r²SCAN+rVV10 predicts that monoclinic C$_{12}$H$_{8}$Eu$_{2}$N$_{4}$O$_{14}$ in C2/c has a calculated E$_{g}$ (monolayer) of 0.48 eV and a calculated monolayer minimum same-spin direct bandgap of 0.49 eV.
r²SCAN+rVV10 gives monoclinic ULiBr$_{4}$ in C2/m a calculated E$_{g}$ (monolayer) of 1.29 eV and a calculated monolayer band gap with spin-orbit coupling of 1.07 eV.
HSE predicts that monoclinic aluminum monoselenide in C2/m has a calculated E$_{g}$ (monolayer) of 2.35 eV.
r²SCAN+rVV10 predicts that trigonal Ni$_{3}$Sr$_{2}$ in P-3m1 has a calculated E$_{g}$ (monolayer) of 0.00 eV.
HSE gives monoclinic ZrGe$_{2}$F$_{8}$ in C2/m a calculated E$_{g}$ (monolayer) of 5.98 eV.
r²SCAN+rVV10 predicts that NbNi2Te3 in P21/m has a calculated E$_{g}$ (monolayer) of 0.00 eV.
HSE predicts that monoclinic antimony oxysulfide in C2/m has a calculated E$_{g}$ (monolayer) of 2.74 eV.
HSE predicts that Ca3MgI8 in R-3m has a calculated E$_{g}$ (monolayer) of 4.43 eV.
HSE predicts that rhombohedral thallous oxide in R-3m has a calculated E$_{g}$ (monolayer) of 1.38 eV.
r²SCAN+rVV10 gives CrVTe4 in C2/m a calculated E$_{g}$ (monolayer) of 0.00 eV.
HSE gives rhombohedral Ce$_{2}$SeCl$_{2}$F$_{2}$ in R-3m a calculated E$_{g}$ (monolayer) of 3.74 eV.
HSE gives Sb2OSe2 in C2/m a calculated E$_{g}$ (monolayer) of 2.21 eV.
HSE predicts that monoclinic PaOBr in C2/m has a calculated E$_{g}$ (monolayer) of 1.13 eV.